Computed values

| formula | functional | remark | κ_min (Cahill-Pohl, 300 K) [W m⁻¹ K⁻¹] | Cahill-Pohl minimum thermal conductivity at high temperature [W m⁻¹ K⁻¹] | longitudinal wave velocity [km s⁻¹] | shear-wave velocity VS [km s⁻¹] |
|---|---|---|---|---|---|---|
| glassy In₁₁Sn₇Te₃₀Se₅₂ (at.%) | r2SCAN+rVV10 | a learned potential made the glass; its conductivities tend to be high | 0.27 | 0.28 | 2.36 | 1.29 |
| glassy C₂₅H₁₀N₁₉Si₄₆ (mass density 2.580 g cm⁻³) | r2SCAN+rVV10 | a learned potential made the glass | 1.5 | 2.2 | 9.12 | 5.76 |
| amorphous Ge33Te67 | r2SCAN+rVV10 | a learned potential made the glass; its conductivities tend to be high | 0.26 | 0.26 | 2.33 | 1.28 |
| glassy SiO₂–Al₂O₃–B₂O₃ (89.5 mol% SiO₂, 6.6 mol% Al₂O₃, 3.9 mol% B₂O₃) | r2SCAN+rVV10 | a learned potential made the glass; the cells have voids | 1.0 | 1.1 | 5.62 | 3.41 |
| glassy Si₀.₆₂Mg₀.₁₇Ba₀.₁₁Al₀.₁O₁.₂₁N₀.₃ | r2SCAN+rVV10 | a learned potential made the glass | 1.1 | 1.3 | 6.00 | 3.40 |
| glassy Te₅₅.₅₆Ge₂₂.₂₂Sb₂₂.₂₂ | r2SCAN+rVV10 | a learned potential made the glass; its conductivities tend to be high | 0.25 | 0.26 | 2.29 | 1.23 |
| glassy Sn₁₅Te₈₅ (at.%) | r2SCAN+rVV10 | a learned potential made the glass; its conductivities tend to be high | 0.24 | 0.24 | 2.27 | 1.19 |
| amorphous Sb32Ge25Ga13S30 | r2SCAN+rVV10 | a learned potential made the glass; its conductivities tend to be high | 0.44 | 0.45 | 3.35 | 1.91 |
| glassy HfO₂–Ta₂O₅–La₂O₃ (57.1 mol% HfO₂, 25 mol% Ta₂O₅, 17.9 mol% La₂O₃) | r2SCAN+rVV10 | a learned potential made the glass | 0.80 | 0.87 | 4.36 | 2.24 |
| glassy In₂O₃–SiO₂–SnO₂ (43.9 mol% In₂O₃, 40.3 mol% SiO₂, 15.8 mol% SnO₂) | r2SCAN+rVV10 | a learned potential made the glass | 0.91 | 1.0 | 4.99 | 2.55 |
| glassy Ge₂₈Sb₁₄Te₃₄Se₂₄ (at.%) | r2SCAN+rVV10 | a learned potential made the glass; its conductivities tend to be high | 0.27 | 0.27 | 2.36 | 1.29 |
| glassy Ge₁₉As₄₉S₃₂ (at.%) | r2SCAN+rVV10 | a learned potential made the glass; its conductivities tend to be high | 0.38 | 0.39 | 2.87 | 1.61 |